Calculated properties

At the PET-OMat-S (machine-learned potential) level, WNbC2 (P31m) shows a unit cell volume of 141.5 Å³ and a number of atoms in the cell of 12.

According to r2SCAN, BSb (R-3m) has a unit cell volume (hexagonal axes, 12 atoms) of 222.7 Å³.